| crystal | space group | theory | ⟨q<sub>Bader</sub>⟩(La) [e] | ⟨q<sub>Bader</sub>⟩(Zn) [e] | ⟨q<sub>Bader</sub>⟩(Al) [e] | ⟨q<sub>Bader</sub>⟩(Si) [e] |
|---|---|---|---|---|---|---|
| La2Zn4Al3Si | P-4m2 | r²SCAN | 1.41 | -1.03 | 0.68 | -0.73 |